First-principles data

- Er3ZrN4 (space group No. 65): r2SCAN (remark: 4f moments left out) magnetic moment 0.00 μB per formula unit
- Ba2SrWO6 (space group No. 148): r2SCAN total spin moment per formula unit 0.00 μB